Crystal & Space group & Theory & Remark & Result \\
\hline
WMnP$_{2}$Br$_{2}$ & No. 187 & rev-vdW-DF2 & another spin order may be lower & net moment 4.87 μB/formula unit \\
manganese(II) metasilicate & No. 15 & r2SCAN+U & - & magnetic moment 0.00 μB per formula unit \\
NaMgPdAgSb$_{2}$ & No. 25 & r2SCAN+rVV10 & - & total magnetic moment per formula unit 0.00 μB \\
Hf$_{3}$Te$_{5}$S & No. 156 & r2SCAN meta-GGA & - & magnetic moment 0.00 μB per formula unit \\
Cs$_{2}$MgBr$_{4}$ & No. 11 & HSEsol & - & total spin moment per formula unit 0.00 μB \\
La$_{15}$Cu$_{16}$InO$_{48}$ & No. 146 & r2SCAN+U & - & net magnetic moment 0.00 μB/formula unit \\
CrSiTeO$_{8}$ & No. 20 & r2SCAN meta-GGA & - & net magnetic moment 0.00 μB per formula unit \\
La10Ir23 & P-3m1 & r2SCAN meta-GGA & - & total magnetic moment 0.00 μB/formula unit \\
LaCoZnGa$_{2}$ & No. 119 & PBEsol+SOC & another spin order may be lower & total spin moment per formula unit 1.28 μB \\
langbeinite-type Cs$_{2}$Mg$_{2}$W$_{3}$O$_{12}$ & - & HSE06 hybrid DFT & - & total spin moment 0.00 μB/formula unit \\
Zr$_{2}$VMo & No. 166 & DFT (PBEsol) & - & total spin moment 0.00 μB/formula unit \\
Li$_{3}$IrO$_{4}$ & No. 12 & r2SCAN meta-GGA & - & magnetic moment 0.00 μB/formula unit \\
monoclinic iron(III) hydroxide sulfate & No. 15 & DFT (PBE) & - & net moment 0.00 μB/formula unit \\
Mg2Zr & P4/nmm & r2SCAN meta-GGA & - & total magnetic moment 0.00 μB per formula unit \\
α-MnAs & P63/mmc & DFT (PBE) & - & total magnetic moment 2.90 μB per formula unit \\
pyrochlore ytterbium dititanate & - & optB86b-vdW & - & net magnetic moment 2.00 μB/formula unit \\
Mg$_{16}$Ge$_{16}$AsN$_{31}$ & No. 1 & r2SCAN meta-GGA & - & magnetic moment 0.00 μB/formula unit \\
perovskite YRuO$_{3}$ & - & r2SCAN meta-GGA & other calculations of this phase find no net moment & net magnetic moment 1.0 μB per formula unit \\
Ni$_{2}$PtPd & No. 123 & SCAN & - & magnetic moment 2.58 μB per formula unit \\
VMn & No. 221 & r2SCAN meta-GGA & - & net magnetic moment 0.21 μB per formula unit \\
In$_{2}$TiBr$_{6}$ & No. 147 & r2SCAN+rVV10 & - & magnetic moment 0.00 μB per formula unit \\
Sr$_{2}$Be$_{2}$O$_{3}$Te & No. 174 & HSE06 hybrid DFT & - & total magnetic moment 0.00 μB per formula unit \\
LaNi$_{8}$ & No. 160 & r2SCAN meta-GGA & - & net moment 4.25 μB/formula unit \\
Ni$_{3}$Fe & No. 47 & r2SCAN-L & - & total magnetic moment per formula unit 4.68 μB \\
Ba$_{2}$Cu$_{2}$O$_{5}$ & No. 55 & r2SCAN meta-GGA & the magnetic order is undecided & magnetic moment per formula unit 0.29 μB \\
Mg$_{2}$Ga$_{2}$SeS$_{4}$ & No. 164 & r2SCAN+rVV10 & - & magnetic moment per formula unit 0.00 μB \\
MnRe$_{5}$Cd$_{2}$Ge$_{4}$ & No. 65 & HSE06 hybrid DFT & not the ground state & magnetic moment 4.02 μB/formula unit \\
KBe$_{2}$Zn$_{2}$P$_{3}$ & No. 166 & r2SCAN meta-GGA & - & net moment per formula unit 0.00 μB \\
Mg2Cu3Ga & P4132 & r2SCAN meta-GGA & - & total spin moment 0.00 μB/formula unit \\
Re$_{4}$Os$_{5}$Pd & No. 38 & r2SCAN meta-GGA & - & net magnetic moment 0.00 μB/formula unit \\
YNiGe & No. 62 & r2SCAN meta-GGA & - & magnetic moment per formula unit 0.00 μB \\
Co7Pt & Fm-3m & DFT-LDA & - & total magnetic moment 11.7 μB per formula unit \\